## ordered Sr0.75Ca0.25O in Cmmm, #65, (201) surface, top layer Sr3CaO4, then Sr3CaO4
r2SCAN results
surface formation energy: 0.63 J m⁻²

## cotunnite-type calcium hydride in Pnma, #62, (101) surface, top layer CaH, then H
r2SCAN results
surface formation energy: 0.80 J m⁻²

## CdPb2Te3 in Immm, #71, (001) surface, film 6.6 angstroms in thickness
HISS results
remark: doubtful: it includes the strain energy of another functional's geometry
surface formation energy: 0.49 J m⁻²

## Co5Al in P-62m, (10-10) surface, 3.7 Å film
SevenNet-0 (machine-learned potential) results
surface formation energy: 2.59 J m⁻²

## Sc2MgCu2 in P4/mbm, (211) surface
r2SCAN results
surface formation energy: 1.35 J m⁻²

## CaGa10O16 in R3m, #160, (11-20) surface
r2SCAN results
surface formation energy: 1.27 J m⁻²

## AsNi7Si16 in Fm-3m, #225, (111) surface, NM calculation
r2SCAN results
surface formation energy: 0.70 J m⁻²

## MoSb2Y6 in P-62m, #189, (10-10) surface, film 14.0 angstroms in thickness
r2SCAN results
surface formation energy: 0.89 J m⁻²

## SrRu4Sb12 in Im-3, (301) surface
r2SCAN results
surface formation energy: 0.96 J m⁻²

## Hf5N4 in R-3m, #166, (10-14) surface
r2SCAN results
surface formation energy: 2.10 J m⁻²

## Br2ClI3NbTl in P1, #1, (210) surface
r2SCAN+rVV10 results
surface formation energy: 0.18 J m⁻²

## STe in P3_121, #152, (20-21) surface
r2SCAN+rVV10 results
surface formation energy: 0.22 J m⁻²

## Cu2KS3 in Cmcm, #63, (010) surface
r2SCAN results
surface formation energy: 0.25 J m⁻²

## FeHf3Rh2 in P4/mmm, #123, (110) surface, film 8.8 angstroms in thickness
HSE06 results
remark: doubtful: it includes the strain energy of another functional's geometry
surface formation energy: 1.74 J m⁻²

## zirconium monotelluride in I4_1md, #109, (211) surface
r2SCAN results
surface formation energy: 1.11 J m⁻²

## η-Ta2N3 in Pnma, (013) surface
r2SCAN results
surface formation energy: 1.64 J m⁻²